Calculated properties

1. orthorhombic lead(II) oxide (Pmn21): r2SCAN+rVV10 net spin moment 0.0 μ_B/atom
2. orthorhombic Mn5Co3N2 (Pmm2), under +2.4% shear between [010] and [100]: LDA (remark: doubtful) net spin moment 0.7 μ_B/atom
3. LaYAu (Pnma): r²SCAN net spin moment 0.0 μ_B/atom
4. rhombohedral Na2Mg3Cl8 (R-3m): r2SCAN+rVV10 net spin moment 0.0 μ_B/atom
5. cubic LiTl2AlCl6 (Fm-3m): r2SCAN+rVV10 net spin moment 0.0 μ_B/atom
6. RbFeZnP2 (I-4m2): r²SCAN net spin moment 0.0 μ_B/atom
7. tetragonal BaZnMnN2 (P4/nmm): r²SCAN net spin moment 0.0 μ_B/atom
8. cubic K2InIO6 (Fm-3m): GGA-PBE net spin moment 0.0 μ_B/atom
9. orthorhombic potassium hexafluorohafnate (Cmcm): GGA-PBE net spin moment 0.0 μ_B/atom
10. hexagonal Cs2TiGe3O9 (P-6c2): r2SCAN+rVV10 net spin moment 0.0 μ_B/atom
11. hexagonal LaPt2Sn2 (P63/mmc): r²SCAN net spin moment 0.0 μ_B/atom
12. orthorhombic Ca2IrO4 (Pbam): r²SCAN net spin moment 0.0 μ_B/atom
13. KGeF5 (P63/mmc): GGA-PBE net spin moment 0.0 μ_B/atom
14. monoclinic LiBe2F5 (C2): r2SCAN+rVV10 net spin moment 0.0 μ_B/atom
15. Ba2NbMoO6 (P42/mmc): r2SCAN+U net spin moment 0.0 μ_B/atom
16. monoclinic Ni7CuSb2 (C2/m): r²SCAN net spin moment 0.0 μ_B/atom